{"formula": "ZnSc2Te4", "sg": "Fd-3m", "xc": "r2SCAN+rVV10", "elastic constant (C11) [GPa]": 75.7, "elastic constant (C12) [GPa]": 42.4, "elastic constant (C44) [GPa]": 26.2}
{"formula": "Sr2CoO6H6", "sg": "P21/c, No. 14", "xc": "r2SCAN+U", "elastic constant (C46) [GPa]": 0.5}
{"formula": "InScY2N", "sg": "P4/mmm, No. 123", "xc": "DFT-r2SCAN", "elastic constant (C11) [GPa]": 197, "elastic constant (C12) [GPa]": 35.7, "elastic constant (C13) [GPa]": 56.5, "elastic constant (C33) [GPa]": 184, "elastic constant (C44) [GPa]": 80.7, "elastic constant (C66) [GPa]": 62.0}
{"formula": "FePt2", "sg": "Cmcm", "xc": "DFT-r2SCAN", "elastic constant (C44) [GPa]": 105, "elastic constant (C55) [GPa]": 120, "elastic constant (C66) [GPa]": 105}